{"compound": "Mg2Au4Ga", "space_group": "C2/m", "method": "r²SCAN", "bandwidth of hyperbolic dispersion [eV]": 0.00, "average interband dielectric loss factor ε″ over the 800–2500 nm band": 40}
{"compound": "orthorhombic Au3Sb2", "space_group": "Ibam", "method": "r²SCAN", "Au-5d N(EF) per eV per Au atom": 0.13, "Sb-5s N(EF) per eV per Sb atom": 0.038, "Sb-5p N(EF) per eV per Sb atom": 0.65}